Computed values

crystal & symmetry & method & result \\
\hline
Al2Zn2CaSe6 & No. 1 & PET-OMAD-S (machine-learned potential) & unit-cell volume 282.2 Å³; number of atoms in the cell 11; volume per atom 25.66 Å³ \\
GaAlSr2Si2H2 & No. 6 & PET-OMat-S (machine-learned potential) & cell volume (8 atoms) 152.1 Å³ \\
Na2Ge2Se5 & No. 14 & PBEsol & cell volume V (Z = 8) 2025 Å³ \\
In2PSb & No. 156 & r2SCAN & unit cell volume 242.5 Å³; number of formula units Z 2 \\
RuPd2Co3Si3 & Amm2 & PBEsol & unit cell volume (Z = 2) 219.2 Å³ \\
Cd2Ag3CuSi2Te8 & No. 5 & r2SCAN & volume of the unit cell 979.0 Å³; number of atoms in the cell 32 \\
orthorhombic NaTaO3 & Pnma & PBEsol & unit cell volume 235.7 Å³; number of formula units Z 4; volume per atom 11.78 Å³ \\
fluorite-type In2Au & - & PBEsol & unit cell volume 278.7 Å³; number of formula units Z 4 \\
K2HgTe & Fm-3m & r2SCAN+rVV10 & unit-cell volume 551.0 Å³; number of formula units Z 4; volume per atom 34.44 Å³ \\
NiScF6 & No. 148 & PET-OMat-S (machine-learned potential) & cell volume (hexagonal axes) 331.2 Å³; number of formula units Z 3; volume per atom 13.80 Å³ \\
zinc-blende carborundum & - & SevenNet-l3i5+D3(BJ) (machine-learned potential) & conventional cell volume (Z = 4) 82.13 Å³; volume per atom 10.27 Å³ \\
FePd (iron palladium) & No. 12 & r2SCAN & unit cell volume (Z = 12) 330.0 Å³ \\
AlMoSi & No. 153 & r2SCAN & cell volume 127.4 Å³; number of atoms in the cell 9 \\
SrAl2O4 & P21/m & AM05 & unit-cell volume 157.0 Å³; number of formula units Z 2; volume per atom 11.22 Å³ \\
VAgCl6 & No. 148 & r2SCAN & conventional cell volume (hexagonal axes) 546.7 Å³; number of formula units Z 3 \\
NiAg & No. 156 & MACE-MPA-0 (machine-learned potential) & volume of the unit cell 58.35 Å³; number of formula units Z 2 \\
Rh2FeCa2 & No. 71 & r2SCAN & unit-cell volume 199.5 Å³; number of atoms in the cell 10; volume per atom 19.95 Å³ \\
Ir4Al5Ge & Cmmm & r2SCAN & volume of the conventional unit cell (20 atoms) 282.0 Å³ \\
corundum-type gallia & - & PET-MAD-S 1.6 (machine-learned potential) & cell volume (hexagonal axes, 30 atoms) 289.8 Å³; volume per atom 9.662 Å³ \\
SnFeSe3 & No. 11 & r2SCAN+rVV10 & unit-cell volume 249.0 Å³; number of atoms in the cell 10 \\
LiSbSn2O6 & No. 146 & PBE & unit cell volume (hexagonal axes) 389.2 Å³; number of formula units Z 3 \\
AlNa5KAs3 & No. 12 & r2SCAN & unit cell volume (40 atoms) 998.0 Å³ \\
MoGe2 & Pnma & r2SCAN & volume of the conventional unit cell 188.5 Å³; number of formula units Z 4; volume per atom 15.71 Å³ \\
Ta2ZnMgNaN5 & No. 9 & HSE06 & cell volume V (Z = 4) 550.0 Å³; volume per atom 13.75 Å³ \\